{"formula": "Gd2W2O9", "sg": "P-1", "xc": "DFT-r2SCAN", "G-modulus [GPa]": 56.9, "elastic modulus [GPa]": 147, "Poisson's ratio σ": 0.29, "density ρ [g/cm³]": 8.37, "modulus of hydrostatic compression [GPa]": 116, "universal anisotropy index A^U": 0.31}
{"formula": "NiRh2Te4", "sg": "C2/m", "xc": "DFT-r2SCAN", "G-modulus [GPa]": 37.4, "elastic modulus [GPa]": 96.4, "Poisson's ratio σ": 0.29, "density ρ [g/cm³]": 8.48, "modulus of hydrostatic compression [GPa]": 74.6, "universal anisotropy index A^U": 0.53}
{"formula": "CuAuWTe4", "sg": "Ama2", "xc": "DFT-r2SCAN", "G-modulus [GPa]": 13, "elastic modulus [GPa]": 31}
{"formula": "CaY4Au5", "sg": "P4/mmm", "xc": "DFT-r2SCAN", "G-modulus [GPa]": 31.1, "elastic modulus [GPa]": 82.8, "Poisson's ratio σ": 0.33, "density ρ [g/cm³]": 9.88, "modulus of hydrostatic compression [GPa]": 82.4, "universal anisotropy index A^U": 0.00}
{"formula": "Sr2RuInN", "sg": "P4/mmm", "xc": "DFT-r2SCAN", "G-modulus [GPa]": 36.3, "elastic modulus [GPa]": 92.6, "Poisson's ratio σ": 0.28, "density ρ [g/cm³]": 5.87, "modulus of hydrostatic compression [GPa]": 59.7, "universal anisotropy index A^U": 4.7}
{"formula": "Nb4WSe10", "sg": "R3m", "xc": "r2SCAN+rVV10", "G-modulus [GPa]": 28, "elastic modulus [GPa]": 69}
{"formula": "Pa3Si", "sg": "Pm-3m", "xc": "DFT-r2SCAN", "G-modulus [GPa]": 62, "elastic modulus [GPa]": 158}
{"formula": "Li3Ca2PaS6", "sg": "C2/m", "xc": "DFT-r2SCAN", "G-modulus [GPa]": 22.6, "elastic modulus [GPa]": 57.1, "Poisson's ratio σ": 0.26, "density ρ [g/cm³]": 3.47, "modulus of hydrostatic compression [GPa]": 39.2, "universal anisotropy index A^U": 1.1}
{"formula": "Mg2Sc3CrS8", "sg": "R-3m", "xc": "DFT-r2SCAN", "G-modulus [GPa]": 29.7, "elastic modulus [GPa]": 78.9, "Poisson's ratio σ": 0.33, "density ρ [g/cm³]": 2.79, "modulus of hydrostatic compression [GPa]": 77.4, "universal anisotropy index A^U": 0.75}
{"formula": "Sr2MgZn3Al4", "sg": "P-4m2", "xc": "DFT-r2SCAN", "G-modulus [GPa]": 34.0, "elastic modulus [GPa]": 84.3, "Poisson's ratio σ": 0.24, "density ρ [g/cm³]": 3.87, "modulus of hydrostatic compression [GPa]": 54.0, "universal anisotropy index A^U": 0.61}
{"formula": "BSF", "sg": "Amm2", "xc": "r2SCAN+rVV10", "G-modulus [GPa]": 13.4, "elastic modulus [GPa]": 33.7, "Poisson's ratio σ": 0.26, "density ρ [g/cm³]": 2.02, "modulus of hydrostatic compression [GPa]": 12.1, "universal anisotropy index A^U": 19}
{"formula": "NdPd2Si", "sg": "Pnma", "xc": "DFT-r2SCAN", "G-modulus [GPa]": 42.0, "elastic modulus [GPa]": 113, "Poisson's ratio σ": 0.35, "density ρ [g/cm³]": 8.64, "modulus of hydrostatic compression [GPa]": 124, "universal anisotropy index A^U": 0.23}